Computed values

Crystal	Space group	Functional	Remark	Formation energy referenced to the Ibam phases of SiS2 and SiTe2 [meV/atom]
SiTeS	Ima2	r²SCAN+D4	doubtful: the cell and its end members may not have kept one structure	32.62